DFT results

* AuAgBaSiTe₄ (C2), p-type carriers: r2SCAN + SOC (remark: The undoped crystal's own electrons and holes change the coefficient by 10 μV/K or more up to 10¹⁸ per cm³ at 300 K, up to 10¹⁹ at 600 K and up to 10¹⁹ at 900 K, and the second set's often at heavier doping and lower temperature too. Those values hang on the gap, and on giving electrons and holes the same relaxation time. r2SCAN usually makes a gap too narrow. HSE06 gives these bands a gap of 0.44 eV) thermoelectric power (TEP) at 900 K with doping of 1e+18 per cubic centimetre 30 μV K⁻¹, thermoelectric power (TEP) at 900 K with doping of 1e+19 per cubic centimetre 106 μV K⁻¹, thermoelectric power (TEP) at 900 K with doping of 1e+20 per cubic centimetre 161 μV K⁻¹
* SnAu₂Mg₃ (P4/mmm): r2SCAN width of the hyperbolic frequency range 0.00 eV, interband ε_2 averaged over 800–2500 nm 38
* interface between Zn₃Ni and a-ZrO₂: r2SCAN with HSE06 band edges (remark: a learned potential made the glass; doubtful) hole barrier height 4.023 eV
* Zr₄HfC₂N₃ (I4mm): HISS electronic density of states near the Fermi level (within about 0.4 eV) 0.202 states/eV per atom
* YLa₃O₈ (Cm): PBEsol min. optical phonon freq. at Γ (imag. as negative) 105.1 cm^-1, average electronic part of the relative permittivity 4.452, long-wavelength refractive index n_∞ averaged over polarisation directions 2.110
* amorphous Si57B25P18 oxide: r2SCAN+rVV10 (remark: a learned potential made the glass) c_v (harmonic, 500 K) 1.01 J g⁻¹ K⁻¹, c_v (harmonic, 600 K) 1.08 J g⁻¹ K⁻¹
* Bi₆Ca₄O₁₃ (Amm2), p-type carriers: r2SCAN + SOC thermoelectric power (TEP) at 900 K with doping of 1e+18 per cubic centimetre 763 μV K⁻¹, thermoelectric power (TEP) at 900 K with doping of 1e+19 per cubic centimetre 565 μV K⁻¹, thermoelectric power (TEP) at 900 K with doping of 1e+20 per cubic centimetre 368 μV K⁻¹, thermoelectric power (TEP) at 900 K with doping of 1e+21 per cubic centimetre 181 μV K⁻¹
* Cu₄P₃Se₄ (P1̄): PET-OMAD-S (machine-learned potential) min. optical phonon freq. at Γ (imag. as negative) 41.58 cm^-1
* Ir₆NiV (Fmmm): r2SCAN free-carrier plasma energy without interband screening 5.52 eV, lowest bare plasma energy over all polarisations 4.80 eV, −Re(ε)/Im(ε) at a wavelength of 633 nm 0.47, solar absorptance of an opaque sample 25 %, visible light transmittance of a 10 nm film 9 %, width of the hyperbolic frequency range 0.00 eV
* monoclinic hafnia (P2₁/c), C-Si pair (C_O–Si_Hf): PBE0 (remark: C_O–Si_Hf(+6) has rearranged away from the named sites; C_O–Si_Hf(+6) may not be converged; the host may rearrange around C_O(+6); C_O(+6) may not be converged) binding energy E_b (energy cost of separating the pair) for C_O•••••• + Si_Hf× ⇌ (C_O–Si_Hf)•••••• 2.62 eV
* Cs4Rb2ZnFeO5 (Cm): r2SCAN+U magnetic moment 0.0 μ_B/atom
* WVTa₁₄ (Cmmm): r2SCAN absolute local spin moment on V including SOC 1.55 μ_B
* Pt6CuGa (Fm-3m): r2SCAN ħΩ_p 4.8 eV, rms electron speed at E_F 0.34 ×10⁶ m/s, DOS at E_F summed over both spin channels 1.13 per eV per atom, electron–phonon coupling constant λ 0.69, transport electron-phonon coupling constant 0.74, energy below which phonons contribute 50% of the transport coupling constant λ_tr 11 meV
* Zn4Se3S (I-42m), temperature: 300, bands: hse06, carriers: electrons, doping: 19: AMSET (r2SCAN's bands fitted to HSE06's, with spin-orbit coupling) AMSET-calculated electron mobility μ_e at 300 K 389 cm²/Vs, AMSET-calculated n-type mobility at 300 K along the axis with the second-highest mobility 375 cm²/Vs, relative contribution of polar optical phonons to electron scattering in the pure crystal at 300 K 97 %, polar optical phonon scattering rate of electrons in the pure crystal at 300 K 27.6 per ps, AMSET-calculated mobility at 300 K for an electron concentration of 10¹⁹ cm⁻³ 321 cm²/Vs, n-type electrical conductivity from AMSET at a carrier density of 10¹⁹ cm⁻³ and T = 300 K 514 S/cm
* C₂₀H₁₈Cl₄N₈Pd₂ (P1̄): r2SCAN + SOC hole-band spin splitting 0.00 meV, linear-in-k valence-band spin-splitting parameter 0.00 eV Å, conduction-band spin splitting 0.00 meV, linear spin-splitting coefficient of the conduction band 0.00 eV Å
* double perovskite ErNaCs₂Cl₆, Er-site Mg (Mg_Er): r2SCAN+rVV10 with HSE06 band edges (remark: further charges may be stable) 300 K emission peak width (FWHM) for capture of a CBM electron by the 0 charge state 0.75 eV
* Ge₅Si₁₁ (P1): r2SCAN density 3.34 g cm⁻³, formation energy with respect to competing phases 7 meV per atom, atomization energy per atom 4.41 eV per atom
* Zn₂VO₇P (Cm): HSE06 electronic contribution to the dielectric constant 3.69, index of refraction 1.92, birefringence 0.033, normal-incidence reflectance below the band gap 0.099, electronic polarisability 14.1 Å³ per formula unit
* Cu₄LaSi₃ (P4/mmm): r2SCAN ratio of absorption cross-section to particle volume for a small sphere suspended in water at wavelengths of 400 to 700 nm 17 μm²/μm³, ratio of absorption cross-section to particle volume for a small sphere suspended in water at wavelengths of 700 to 1350 nm 8.0 μm²/μm³
* Y3RhIr2In2Sn (Amm2): r2SCAN shear modulus of elasticity 33.7 GPa, Young modulus 92.4 GPa, Poisson's ratio 0.37, density 9.64 g cm⁻³, incompressibility K 117 GPa, universal anisotropy index A^U 0.92
* NiPdCaP₂ (I4̄m2), (100) surface plane, 8.0 Å film: r2SCAN ⟨d_NN⟩ 2.393 Å, z_max − z_min of the slab's atomic positions 6.168 Å, min. internuclear distance 2.204 Å
* Au₅Ni (Cmmm): r2SCAN electronic density of states near the Fermi level (within about 0.2 eV) 0.419 states/eV per atom
* Fd3̄m Si (110) on a Cmc2₁ ZrGeTe₄ (010) substrate: r2SCAN+rVV10 work of separation (WoS) 0.75 J/m^2, shortest interatomic distance across the interface 2.67 Å, interface dipole potential step ΔV 0.73 eV
* Sn₂Pb₂Te₃Se (Cm): HSE06 conduction-band effective mass 0.15 mₑ